When Ba<sub>2</sub>GaHP<sub>4</sub>O<sub>14</sub> (No. 2) is calculated with r2SCAN, the Pugh ratio (K/G) is 2.01, the speed of longitudinal sound waves is 5.15 km/s, the shear wave velocity is 2.82 km/s, the average sound velocity is 3.14 km/s, the Debye temperature (Θ<sub>D</sub>) is 401 K and the minimum lattice thermal conductivity κ<sub>min</sub> is 1.1 W/(m K). When SrIrGa<sub>4</sub> (No. 51) is calculated with r2SCAN (remark: metallic, and in good metals electrons carry most of the heat), the Pugh ratio (K/G) is 1.82, the speed of longitudinal sound waves is 3.97 km/s, the shear wave velocity is 2.24 km/s, the average sound velocity is 2.49 km/s, the Debye temperature (Θ<sub>D</sub>) is 275 K and the minimum lattice thermal conductivity κ<sub>min</sub> is 0.65 W/(m K). When BaNiIr<sub>2</sub> (No. 166) is calculated with r2SCAN, the Pugh ratio (K/G) is 2.42, the speed of longitudinal sound waves is 3.90 km/s, the shear wave velocity is 2.01 km/s, the average sound velocity is 2.25 km/s, the Debye temperature (Θ<sub>D</sub>) is 236 K and the minimum lattice thermal conductivity κ<sub>min</sub> is 0.55 W/(m K). We ran r2SCAN+rVV10 on CuHg<sub>2</sub>AlSe<sub>4</sub> (No. 82) and found that its Pugh ratio (K/G) is 3.13, its speed of longitudinal sound waves is 3.64 km/s, its shear wave velocity is 1.72 km/s, its average sound velocity is 1.94 km/s, its Debye temperature (Θ<sub>D</sub>) is 198 K and its minimum lattice thermal conductivity κ<sub>min</sub> is 0.46 W/(m K).